| compound | space group | theory | result |
|---|---|---|---|
| AgAuCdO₂ | C2/c | SevenNet-0 (machine-learned potential) | unit cell volume (20 atoms) 373.8 Å³ |
| Na₂Zr₇N₁₀ | P2₁/m | r2SCAN | unit cell volume (Z = 2) 501.6 Å³ |
| LaSO | Cmce | r2SCAN | unit cell volume (Z = 8) 469.4 Å³ |
| HgZn₃Te₄ | Cm | PBE | unit cell volume 517.1 Å³; number of formula units Z 2 |
| HfSi₃O₈ | C2/m | LAK | unit cell volume (Z = 2) 214.5 Å³ |
| NiTaP2 | P63/mmc | LDA | unit cell volume 107.9 Å³; number of atoms in the cell 8 |
| K₂PtSb₂ | Cmcm | MACE-MPA-0+D3(BJ) (machine-learned potential) | unit cell volume 625.9 Å³; number of formula units Z 4 |
| NbFeNiGa | I4̄m2 | r2SCAN | unit cell volume (8 atoms) 103.2 Å³ |
| Y₂Ru₂Zn₁₅ | R3̄m | r2SCAN | unit cell volume (hexagonal axes, Z = 3) 872.7 Å³; volume per atom 15.31 Å³ |
| Sn₂P₂TeSe | Imm2 | PBEsol | unit cell volume 297.5 Å³; number of atoms in the cell 12 |
| Li₄Ba₂SrAs₄ | Immm | r2SCAN | unit cell volume (Z = 2) 510.4 Å³; volume per atom 23.20 Å³ |
| filled skutterudite LaRu₄P₁₂ | - | MS2 | unit cell volume (34 atoms) 523.3 Å³ |